## Sn7PbS8 (R3, No. 146)
r²SCAN+rVV10 results
unit-cell volume (hexagonal axes): 1270 Å³
number of formula units Z: 3

## BiLi2NaBr6 (R-3, No. 148)
r²SCAN+SOC results
unit-cell volume (hexagonal axes, Z = 3): 879.4 Å³

## ZrMgO3 (R3c, No. 161)
rigid-ion Morse (force field) results
unit-cell volume (hexagonal axes, Z = 6): 352.1 Å³

## SnSb (P6/mmm, No. 191)
DFT (r2SCAN) results
unit-cell volume: 56.30 Å³
number of formula units Z: 1

## B20 CoGe (P213, No. 198)
DFT (r2SCAN) results
unit-cell volume: 96.56 Å³
number of formula units Z: 4
volume per atom: 12.07 Å³

## TiWO4 (Pmmm, No. 47)
PET-OMAD-S (machine-learned potential) results
unit-cell volume (Z = 2): 129.3 Å³

## MgYSn2 (I4/mmm)
HISS results
unit-cell volume: 195.4 Å³
number of formula units Z: 2

## FeRuRh6 (P4/mmm)
DFT (r2SCAN) results
unit-cell volume: 108.5 Å³
number of formula units Z: 1

## RuAlO4 (I41md, No. 109)
hybrid DFT (HSE06) results
unit-cell volume (24 atoms): 232.8 Å³

## LuCu4Au (F-43m)
hybrid DFT (HSE06) results
unit-cell volume: 355.6 Å³
number of formula units Z: 4
volume per atom: 14.82 Å³

## As8O11 (P1, No. 1)
DFT (r2SCAN) results
unit-cell volume: 318.1 Å³
number of atoms in the cell: 19

## SnCd5S5Te (P3m1, No. 156)
hybrid DFT (HSE06) results
unit-cell volume: 269.7 Å³
number of atoms in the cell: 12

## B3Al5As3Bi5 (R3m)
PET-MAD-S 1.6 (machine-learned potential) results
unit-cell volume (hexagonal axes, Z = 3): 1174 Å³

## Ni3Ge2 (Pmmn, No. 59)
DFT (r2SCAN) results
unit-cell volume (Z = 2): 124.5 Å³

## WO3 (Pm-3m)
DFT (r2SCAN) results
unit-cell volume (Z = 1): 54.65 Å³

## AlGaS2Te (Cm)
BEEF-vdW results
unit-cell volume: 258.5 Å³
number of atoms in the cell: 10

## Ta2CaNaO6 (Cmmm, No. 65)
DFT (r2SCAN) results
unit-cell volume: 242.2 Å³
number of atoms in the cell: 20

## CuAu-ordered Ga2PAs
revPBE results
unit-cell volume: 92.08 Å³
number of formula units Z: 1

## PF3 (Ama2, No. 40)
r²SCAN+D3(BJ) results
remark: doubtful
unit-cell volume (16 atoms): 275.8 Å³

## Pb3Sr2GeSb3As (Cm, No. 8)
MACE-MPA-0 (machine-learned potential) results
unit-cell volume: 661.9 Å³
number of formula units Z: 2
volume per atom: 33.09 Å³

## Pd2RbCs3Te4 (C2, No. 5)
DFT (PBEsol) results
unit-cell volume: 727.9 Å³
number of atoms in the cell: 20

## H-phase AlTi2C
DFT-LDA results
unit-cell volume (8 atoms): 105.9 Å³
volume per atom: 13.24 Å³

## W4S3Se4Te (P3m1, No. 156)
rev-vdW-DF2 results
unit-cell volume: 242.0 Å³
number of atoms in the cell: 12

## ReSr3H7 (P63/mmc, No. 194)
PET-OMat-S (machine-learned potential) results
unit-cell volume (22 atoms): 343.4 Å³